Computed values

PBEsol+DMFT at 600 K with a fixed double counting, paramagnetic run on Fe5Sb4 (space group Imm2) finished: E_g (DMFT, paramagnetic) = 0.0 eV, largest unscreened (instantaneous) local moment along one axis within DMFT = 2.45 μB, DMFT local moment m_loc on long timescales = 2.06 μB
r2SCAN+DMFT at 600 K with a fixed double counting, paramagnetic run on CrCoSi (space group Pnma), double counting: fixed, bands: r2scan, kelvin: 600 finished: E_g (DMFT, paramagnetic) = 0.0 eV, largest long-lived local moment of the paramagnet along a single axis from dynamical mean-field theory = 1.70 μB, largest unscreened (instantaneous) local moment along one axis within DMFT = 2.56 μB
PBEsol+DMFT at 600 K with a fixed double counting, paramagnetic run on H₃₀Li₆Mn₅Nb₄ (space group C2/m) finished: E_g (DMFT, paramagnetic) = 0.0 eV, DMFT mass enhancement 1/Z = 1.26, γ_DMFT per f.u. = 26.7 mJ/(mol K²), largest unscreened (instantaneous) local moment along one axis within DMFT = 1.70 μB, DMFT local moment m_loc on long timescales = 0.22 μB
r2SCAN+DMFT at 600 K with a fixed double counting, paramagnetic run on Co₄Mn₉Po₃ (space group Cmmm), double counting: fixed, kelvin: 600 finished: E_g (DMFT, paramagnetic) = 0.0 eV, largest long-lived local moment of the paramagnet along a single axis from dynamical mean-field theory = 4.17 μB, largest unscreened (instantaneous) local moment along one axis within DMFT = 4.24 μB